hexagonal Er3CuAl3Ge2 (P-62m, #189) by GGA-PBEsol → unit cell volume (Z = 1) 167.6 Å³
NaAcSeTe (R3m) by PET-OMat-S (machine-learned potential) → unit cell volume (hexagonal axes) 410.0 Å³, number of atoms in the cell 12
tetragonal ordered Ti0.25Zr0.75N (P4/mmm, #123) by PET-OMat-S (machine-learned potential) → unit cell volume (8 atoms) 92.90 Å³
Hf2Ti2MoN5 (I4mm) by PET-OMat-S (machine-learned potential) → unit cell volume 213.1 Å³, number of formula units Z 2
cubic YPd7 (Fm-3m, #225) by HSE → unit cell volume 512.3 Å³, number of formula units Z 4
trigonal CoCu4In3 (P3m1, #156) by GGA-PBEsol → unit cell volume (Z = 1) 127.7 Å³, volume per atom 15.96 Å³
cubic MgNiAl2 (Fm-3m, #225) by r²SCAN → unit cell volume (16 atoms) 228.0 Å³, volume per atom 14.25 Å³
tetragonal AgAlSnSe4 (I-4, #82) by r²SCAN → unit cell volume 384.4 Å³, number of formula units Z 2